Computed values

| Compound | Symmetry | Case | Method | Result |
|---|---|---|---|---|
| Si2(CN2)N2 | #41 | point defect V_C^×, C-rich growth conditions | r2SCAN | formation energy before geometry optimization 8.21 eV; Δμ_tot 0.0 Bohr magnetons |
| EuPdP | #194 | point defect V_Eu^×, Eu-rich growth conditions | r2SCAN | formation energy before geometry optimization 4.69 eV; Δμ_tot -7.2 Bohr magnetons |
| BaAg | Pnma | neutral Ba vacancy, Ba-rich | r2SCAN | formation energy before geometry optimization 1.85 eV; Δμ_tot 0.0 Bohr magnetons |
| Y3ScRh8 | R3m | neutral Sc vacancy, Sc-rich | r2SCAN | formation energy before geometry optimization 3.57 eV; Δμ_tot 0.0 Bohr magnetons |
| Na5Tb4Si4O16F | I-4 | neutral Na vacancy, site 2a at 0 0 0, Na-rich | r2SCAN | formation energy before geometry optimization 5.21 eV; ΔM_tot (excluding 4f moments) 1 Bohr magnetons |
| Y2MoTe3O12 | #62 | point defect V_O^×, lattice site 8d, (x, y, z) = (0.16, 0.51, 0.04), μ_O at the O-rich limit | r2SCAN+rVV10 | formation energy before geometry optimization 3.46 eV; Δμ_tot 0.0 Bohr magnetons |
| La2Cu2Al | C2/c | neutral Cu vacancy, Cu-rich | r2SCAN | formation energy before geometry optimization 0.76 eV; Δμ_tot 0.0 Bohr magnetons |
| L21 YPd2In | - | point defect V_Y^×, Y-rich growth conditions | r2SCAN | formation energy before geometry optimization 3.77 eV; Δμ_tot 0.0 Bohr magnetons |